First-principles data

Q: What does r²SCAN+rVV10 give for Sr2CdAsP [Cmc2_1]?
A: The distance to the convex hull is 7 meV/atom, the cohesion energy is 3.48 eV/atom and the ρ is 4.75 g/cm3.

Q: What does r²SCAN+rVV10 give for Ag2MgTiSe4 [I-4]?
A: The distance to the convex hull is 90 meV/atom, the cohesion energy is 3.80 eV/atom and the ρ is 4.89 g/cm3.

Task: estimate the r2SCAN meta-GGA result for NaHgCdF6 [Pc].
Answer: distance to the convex hull 54 meV/atom, cohesion energy 2.92 eV/atom, ρ 6.14 g/cm3 and formation energy with SOC -2.053 eV/atom

Task: estimate the r²SCAN+U result for MnV2SbO8 [Cmmm].
Answer: distance to the convex hull 22 meV/atom, ρ 5.45 g/cm3 and formation energy with SOC -2.151 eV/atom

Task: estimate the r2SCAN meta-GGA result for yavapaiite-type BaGe(PO4)2 [C2/m].
Answer: distance to the convex hull 0.0 meV/atom, cohesion energy 5.51 eV/atom and ρ 4.24 g/cm3

Q: What does r²SCAN+rVV10 give for Sr3Au [Cmcm]?
A: The distance to the convex hull is 13 meV/atom, the cohesion energy is 2.82 eV/atom, the ρ is 4.72 g/cm3 and the formation energy with SOC is -0.417 eV/atom.

Q: What does r2SCAN meta-GGA give for Rb2AgPu3O12 [R-3m]?
A: The distance to the convex hull is 56 meV/atom, the cohesion energy is 4.84 eV/atom, the ρ is 6.40 g/cm3 and the formation energy with SOC is -2.255 eV/atom.

Q: What does r²SCAN+rVV10 give for Rb2Ge3P3 [C2/m]?
A: The distance to the convex hull is 0.0 meV/atom, the cohesion energy is 3.44 eV/atom and the ρ is 3.72 g/cm3.

Task: estimate the r²SCAN+U result for Ba2YWO6 [C2/m].
Answer: distance to the convex hull 0.0 meV/atom and ρ 7.15 g/cm3

Task: estimate the r2SCAN meta-GGA result for KGaCr2O8 [C2/m].
Answer: distance to the convex hull 0.0 meV/atom, cohesion energy 4.75 eV/atom and ρ 3.19 g/cm3

Q: What does r2SCAN meta-GGA give for Ca2GeSiN4 [I-4]?
A: The distance to the convex hull is 16 meV/atom, the cohesion energy is 5.10 eV/atom and the ρ is 3.92 g/cm3.

Q: What does r²SCAN+rVV10 give for C8H18N2O4 [P-1]?
A: The distance to the convex hull is 93 meV/atom, the cohesion energy is 4.34 eV/atom and the ρ is 1.40 g/cm3.

Q: What does r²SCAN+rVV10 give for Pb3Ga2I8 [C2/m]?
A: The distance to the convex hull is 86 meV/atom, the cohesion energy is 2.62 eV/atom, the ρ is 5.31 g/cm3 and the formation energy with SOC is -0.483 eV/atom.

Q: What does r²SCAN+U give for Mg2CoF6 [R3]?
A: The distance to the convex hull is 85 meV/atom and the ρ is 3.42 g/cm3.

Task: estimate the r2SCAN meta-GGA result for Hf2ON2 [P1].
Answer: distance to the convex hull 2 meV/atom, cohesion energy 7.49 eV/atom, ρ 10.48 g/cm3 and formation energy with SOC -2.462 eV/atom

Q: What does r2SCAN meta-GGA give for MgZnW2N4 [P-3m1]?
A: The distance to the convex hull is 66 meV/atom, the cohesion energy is 5.48 eV/atom, the ρ is 10.75 g/cm3 and the formation energy with SOC is -0.678 eV/atom.